1. YMn₂Ge₂ (I4/mmm, No. 139): r2SCAN isochoric heat capacity (50 K) 34.5 J/(mol K), isochoric heat capacity (100 K) 79.0 J/(mol K), isochoric heat capacity (200 K) 109.5 J/(mol K), isochoric heat capacity (298 K) 117.5 J/(mol K), isochoric heat capacity (600 K) 123.0 J/(mol K), isochoric heat capacity (1000 K) 124.0 J/(mol K)
2. La₂ScAg₃Sn₄ (P-4m2, No. 115): r2SCAN energy above hull 76 meV/atom, cohesive energy 3.89 eV/atom, states at Fermi level 0.23 per eV per atom, unenhanced Sommerfeld coefficient 5.4 mJ/(mol K²), density 7.31 g/cm³, formation energy with spin-orbit coupling -0.542 eV/atom
3. CdBeSe₂ (Cm, No. 8): r2SCAN vibrational entropy (50 K) 18.8 J/(mol K), vibrational entropy (100 K) 48.4 J/(mol K), vibrational entropy (200 K) 96.0 J/(mol K), vibrational entropy (298 K) 130.0 J/(mol K), vibrational entropy (600 K) 195.6 J/(mol K), vibrational entropy (1000 K) 245.6 J/(mol K)
4. ZrFe2Sn (Fm-3m): PBEsol+DMFT electronic heat capacity coefficient γ 1.520 mJ/(mol K²)
5. Zr₉Mo₄O₃ (P6₃/mmc, No. 194): r2SCAN isochoric heat capacity (50 K) 75 J/(mol K), isochoric heat capacity (100 K) 211 J/(mol K), isochoric heat capacity (200 K) 325 J/(mol K), isochoric heat capacity (298 K) 362 J/(mol K), isochoric heat capacity (600 K) 389 J/(mol K), isochoric heat capacity (1000 K) 395 J/(mol K)
6. Bi₄SeS₂ (R-3m, No. 166): r2SCAN+rVV10 energy above hull 42 meV/atom, cohesive energy 3.00 eV/atom, states at Fermi level 0.11 per eV per atom, unenhanced Sommerfeld coefficient 1.82 mJ/(mol K²), density 7.97 g/cm³, formation energy with spin-orbit coupling -0.225 eV/atom
7. Ti₅Co₂ (C2/c, No. 15): r2SCAN energy above hull 108 meV/atom, cohesive energy 4.82 eV/atom, states at Fermi level 0.48 per eV per atom, unenhanced Sommerfeld coefficient 7.98 mJ/(mol K²), density 5.56 g/cm³
8. Sc₂Ti₅Ge₂N₁₀ (P-3m1, No. 164): r2SCAN+rVV10, harmonic ratio of the lowest phonon gap's upper edge to its lower (1 if there is no gap) by r2SCAN 1.11, zero-point energy by r2SCAN 77.5 meV per atom, vibrational entropy at 298 K by r2SCAN 276 J/(mol K)
9. Mg₂Cd₃TeS₄ (I-4m2, No. 119): r2SCAN+rVV10 isochoric heat capacity (50 K) 77 J/(mol K), isochoric heat capacity (100 K) 144 J/(mol K), isochoric heat capacity (200 K) 208 J/(mol K), isochoric heat capacity (298 K) 229 J/(mol K), isochoric heat capacity (600 K) 244 J/(mol K), isochoric heat capacity (1000 K) 247 J/(mol K)
10. CuAlTe2 (I-42d): PBEsol mean linear thermal expansion coefficient at 300 K 6.791 10⁻⁶/K, mean Grüneisen parameter at 300 K 0.814, heat capacity at constant pressure at 300 K 94.20 J/(mol K), entropy at 298.15 K 150.48 J/(mol K); vs experimental value: linear thermal expansion coefficient = 9.13 10⁻⁶/K (chalcopyrite, powder, 298 K, average over directions, (2a+c)/3, X-ray diffraction)
11. Ce₆C₂NCl₃ (C2/m, No. 12): r2SCAN energy above hull 0.0 meV/atom, cohesive energy 5.42 eV/atom, states at Fermi level 0.77 per eV per atom, unenhanced Sommerfeld coefficient 21.7 mJ/(mol K²), density 6.35 g/cm³
12. Hf₂Ti₂CN₃ (Pmmm, No. 47): PBEsol lowest optical phonon at the zone centre (negative if imaginary) 128.0 cm⁻¹, mean linear thermal expansion coefficient at 300 K 6.076 10⁻⁶/K, mean Grüneisen parameter at 300 K 1.720, heat capacity at constant pressure at 300 K 153.52 J/(mol K), entropy at 298.15 K 143.44 J/(mol K)